Q: What does DFT (r2SCAN) give for Hf3CN2 (space group Immm)?
A: The volume of the conventional unit cell is 142.8 Å³, the number of formula units Z is 2 and the volume per atom is 11.90 Å³.

Task: estimate the SevenNet-l3i5 (machine-learned potential) result for Sn2ZnO3 (space group P21/m).
Answer: volume of the conventional unit cell (12 atoms) 228.9 Å³

Q: What does SevenNet-l3i5 (machine-learned potential) give for Ca3Y2ScPt6 (space group C2)?
A: The volume of the conventional unit cell (Z = 2) is 530.1 Å³ and the volume per atom is 22.09 Å³.

Q: What does DFT (PBEsol) give for MnFe6Al5 (space group Cmmm)?
A: The volume of the conventional unit cell is 270.9 Å³ and the number of atoms in the cell is 24.

Q: What does r²SCAN+rVV10 give for TiGe3O8 (space group P2/m)?
A: The volume of the conventional unit cell is 114.4 Å³, the number of atoms in the cell is 12 and the volume per atom is 9.529 Å³.

Task: estimate the MACE-MPA-0 (machine-learned potential) result for YCo4Ni (space group P-6m2).
Answer: volume of the conventional unit cell 82.85 Å³ and number of atoms in the cell 6

Q: What does r²SCAN+rVV10 give for BiCuOSe (space group P4/nmm)?
A: The volume of the conventional unit cell is 136.6 Å³, the number of atoms in the cell is 8 and the volume per atom is 17.08 Å³.

Q: What does PET-MAD-S 1.6 (machine-learned potential) give for Sr4N2FBr (space group R-3m)?
A: The volume of the conventional unit cell (hexagonal axes) is 522.3 Å³ and the number of formula units Z is 3.

Q: What does DFT (r2SCAN) give for Ca9Si3Sb2 (space group P-3m1)?
A: The volume of the conventional unit cell (Z = 1) is 446.0 Å³ and the volume per atom is 31.86 Å³.

Q: What does DFT (PBEsol) give for rutile WO2 (space group P42/mnm)?
A: The volume of the conventional unit cell is 65.55 Å³, the number of formula units Z is 2 and the volume per atom is 10.93 Å³.

Q: What does DFT (PBEsol) give for V4ZnC2Sb (space group P-6m2)?
A: The volume of the conventional unit cell (Z = 1) is 99.43 Å³.

Task: estimate the r²SCAN+rVV10 result for Cs4BiSbCl12 (space group R-3m).
Answer: volume of the conventional unit cell (hexagonal axes, Z = 3) 1684 Å³ and volume per atom 31.19 Å³